Computed values

CdHOBr (space group P63mc) by HLE16 → mean electronic relative permittivity 3.102, long-wavelength refractive index (mean over directions) 1.761, birefringence (extraordinary less ordinary index) -0.059
Y4TeS2 (space group R-3m) by r2SCAN+rVV10 (remark: metallic, and in good metals electrons carry most of the heat) → bulk over shear modulus 1.79, longitudinal sound speed 5.02 km/s, transverse sound speed 2.84 km/s, mean sound speed 3.15 km/s, Debye temperature 319 K, minimum lattice thermal conductivity 0.69 W/(m K)
BaAs2P (space group C2/m) by r2SCAN with spin–orbit coupling (remark: The undoped crystal's own electrons and holes change the coefficient by 10 μV/K or more up to 10¹⁸ per cm³ at 600 K and up to 10¹⁹ at 900 K, and the second set's often at heavier doping and lower temperature too. Those values, of which some even have their sign reversed, hang on the gap, and on giving electrons and holes the same relaxation time. r2SCAN usually makes a gap too narrow. HSE06 gives these bands a gap of 0.91 eV) → undoped Seebeck coefficient (third, 300 K) 342 μV/K, undoped Seebeck coefficient (third, 600 K) 56 μV/K, undoped Seebeck coefficient (third, 900 K) -95 μV/K
Fe2CoAl2Ga2 (space group Cmm2), 2 + 2 superlattice by DFT (LDA) (remark: doubtful: the average over energy may be far from the value at the Fermi level itself, and can even change the other way) → density of states within about 0.4 eV of the Fermi level 0.683 states/eV per atom
MoMn2 (space group Fd-3m) by DFT-r2SCAN (remark: The state that began with all its spins parallel has moments of quite other sizes, and lies 190 meV per spin above this order in r2SCAN, which is far less than in the model. So its spins don't follow the model, and none of these values can be relied on) → mean spins with what they induce (Mn) 2.81 μB
Sr2PdPtAl4 (space group Amm2) by DFT-r2SCAN → volume 22 Å³/atom
CePa8 (space group I4/mmm) by DFT-r2SCAN → calculated band gap 0.0 eV
yttrium(III) sulfate (space group R-3c), holes by HSE06 with spin–orbit coupling (remark: The holes are so heavy that they may hop rather than move in bands, which the calculation assumes) → Seebeck coefficient at 900 K (doping 1e+18 per cm³) 860 μV/K, Seebeck coefficient at 900 K (doping 1e+19 per cm³) 661 μV/K, Seebeck coefficient at 900 K (doping 1e+20 per cm³) 463 μV/K, Seebeck coefficient at 900 K (doping 1e+21 per cm³) 266 μV/K
TmPaGe2O8 (space group I-4m2) by DFT-HSE06 (remark: 4f levels left out) → calculated least direct gap 5.04 eV, calculated band gap with spin-orbit coupling 4.60 eV, calculated least direct gap with spin-orbit coupling 4.63 eV
ScRu3Ga4 (space group Pmma) by DFT-r2SCAN → wavelength (dip in reflectance) 400 nm, reflectance (dip in reflectance) 39 %
Ti5Ru4Rh (space group P4/mmm) by DFT-r2SCAN → mean Bader charge (Ti) 1.45 e, mean Bader charge (Ru) -1.45 e, mean Bader charge (Rh) -1.43 e
Y2Bi4S9 (space group P-3c1) by r2SCAN+rVV10 → field gradient Vzz (Y) 1.02 ×10²¹ V/m², field gradient's asymmetry (Y) 0.00